Q: What does DFT-r2SCAN give for CaLa4Y4 [P-1]?
A: The orbital-resolved DOS at EF for Ca 3d (eV⁻¹ per Ca atom) is 0.44, the orbital-resolved DOS at EF for La 5d (eV⁻¹ per La atom) is 0.84, the orbital-resolved DOS at EF for La 4f (eV⁻¹ per La atom) is 0.085 and the orbital-resolved DOS at EF for Y 4d (eV⁻¹ per Y atom) is 0.90.

Task: estimate the r2SCAN+rVV10 result for orthorhombic Cu2ZnSiS4(010) grown on trigonal SrZn2As2(0001).
Answer: work of separation 0.54 J/m², shortest nearest-neighbor distance across the interface 2.38 angstrom and dipole-induced potential shift at the interface 0.07 eV

Task: estimate the r2SCAN with HSE06 band edges result for Li on Ca's site in Ca2TiSnSi2O10 [P-1].
Answer: emission linewidth at 300 K for electron capture by the 0 charge state 0.79 eV

Task: estimate the r2SCAN+rVV10 result for amorphous Hf66Si25Al9 oxide (remark: a learned potential made the glass; this method failed its lab check; its conductivities tend to be low).
Answer: κAF at 600 K 0.865 W/m·K

Q: What does r2SCAN+rVV10 give for SbAs2 [C2/m]?
A: The mean interband ε″ (800–2500 nm) is 8.8.

Q: What does DFT-r2SCAN give for CuAl2Cr3S8 [R3m] (at 600 K)?
A: The κL is 5.4 W/m·K, the lattice thermal conductivity without isotope scattering is 5.5 W/m·K, the phonon thermal conductivity for a grain size of 100 nm is 2.9 W/m·K, the phonon thermal diffusivity Dph is 2.4 mm²/s, the volumetric heat capacity at constant volume is 2.28 MJ/(m³ K) and the anharmonic phonon line width in % of frequency (heat-capacity-weighted average) is 2.0.

Task: estimate the DFT-r2SCAN result for the 99Ru Mössbauer spectrum of Ti2Fe2Ru2GaAl [P-4m2].
Answer: δIS (Ru, rel. to Ru metal) -0.19 mm/s, Ru Mössbauer quadrupole coupling constant e²qQ 0.06 mm/s, principal component of the electric field gradient at the ruthenium site 0.82 ×10²¹ V/m² and EFG asymmetry parameter η at the Ru site 0.15

Task: estimate the DFT-r2SCAN result for Ca4MgSe5 [R-3m].
Answer: conduction-band effective mass 0.44 m0

Task: estimate the DFT-HSE06 result for Ca6Co(CN2)2N3 [P21212].
Answer: theoretical band gap 2.35 eV

Q: What does PET-OMat-S (machine-learned potential) give for Ta5NbCN2 [P3m1]?
A: The E_form is -0.77 eV atom⁻¹.

Q: What does r2SCAN+rVV10 give for cubic ThNiSn(110) grown on cubic InP(110)?
A: The work of separation is 1.69 J/m², the shortest nearest-neighbor distance across the interface is 2.31 angstrom and the dipole-induced potential shift at the interface is -1.09 eV.

Task: estimate the r2SCAN+rVV10 with HSE06 band edges result for C2/c ZnSiO3(100) on R-3m Bi2Se3(0001).
Answer: Ev(film) - Ev(substrate) -0.99 eV

Task: estimate the DFT-r2SCAN result for amorphous W72Ti28 (remark: a learned potential made the glass; some cells are partly ordered).
Answer: mass density (ρ) 14.7 g cm⁻³

Q: What does DFT-r2SCAN give for LaScPt2Ga [I-4m2]?
A: The principal component of the electric field gradient at the lanthanum site is 13.8 ×10²¹ V/m², the EFG asymmetry parameter η at the La site is 0.00, the magnitude of the La quadrupole coupling constant is 68.7 MHz, the highest NQR transition frequency for La is 14.7 MHz, the principal component of the electric field gradient at the scandium site is 1.88 ×10²¹ V/m² and the EFG asymmetry parameter η at the Sc site is 0.00.

Q: What does r2SCAN+U give for K2NiF4-type SrLaCoO4 [I4mm]?
A: The calculated density is 6.53 g cm⁻³.

Task: estimate the DFT-r2SCAN result for Zr2RuAl3 [P63/mmc].
Answer: orbital-resolved DOS at EF for Zr 4d (eV⁻¹ per Zr atom) 0.97, orbital-resolved DOS at EF for Ru 4d (eV⁻¹ per Ru atom) 0.76 and orbital-resolved DOS at EF for Al 3p (eV⁻¹ per Al atom) 0.17

Q: What does r2SCAN+U shifted to the HSE06 gap give for Ba2W3O10 [C2/m]?
A: The 589 nm refractive index along an indicatrix axis inclined at 21° to a is 2.26, the principal index of refraction at λ = 589 nm with vibration direction 27° from c is 2.45 and the refractive index n at 23° from [010] (λ = 589 nm) is 2.51.

Q: What does r2SCAN with independent particles and G0W0's gap, at 589 nm give for ZrNbO3N [P21/c] (gap: G0W0, wavelength: 589, thickness: 500)?
A: The sub-direct-gap refractive index n(589 nm) is 2.66 and the birefringence Δn at 589 nm for a photon energy below the direct gap is 0.199.

Q: What does DFT-r2SCAN give for La3AlSn [C2/m]?
A: The principal component of the electric field gradient at the aluminum site is -0.90 ×10²¹ V/m², the EFG asymmetry parameter η at the Al site is 0.83, the magnitude of the Al quadrupole coupling constant is 3.21 MHz, the highest NQR transition frequency for Al is 0.872 MHz, the principal component of the electric field gradient at the tin site is -3.03 ×10²¹ V/m² and the EFG asymmetry parameter η at the Sn site is 0.63.

Task: estimate the r2SCAN+rVV10 result for AgMg(110) on Al-ended V2AlC(0001) (211 MAX structure).
Answer: work of separation 2.36 J/m², work of adhesion (capped at twice the metal surface energy) 2.18 J/m², contact angle 0 degrees and equilibrium interfacial distance d0 2.30 angstrom

Task: estimate the DFT-r2SCAN result for Cs2Mg(H2P2O7)2·2H2O [P-1].
Answer: band center of the strongest IR absorption 2667 cm⁻¹, intensity of the strongest infrared line 8505 km/mol, total infrared absorption intensity 34485 km/mol and highest polar longitudinal optical phonon frequency 3554 cm⁻¹

Q: What does r2SCAN shifted to the HSE06 gap give for Na4Sc3AsS8 [R-3m]?
A: The zero-frequency electronic refractive index is 2.55, the electronic contribution to the dielectric constant is 6.52, the index of refraction n for 589 nm light is 2.79, the birefringence in the long-wavelength limit is 0.283, the birefringence at a wavelength of 589 nm is 0.430 and the Abbe's number is 7.3.

Q: What does DFT-r2SCAN give for Nb2OsB2 [P4/mnc]?
A: The L* is 78, the colour parameter a* is 2, the yellowness (b*) is 4 and the chroma C* is 4.

Q: What does DFT-r2SCAN give for Ca3AgSn3 [C2/m]?
A: The DOS at the Fermi level is 0.24 per eV per atom.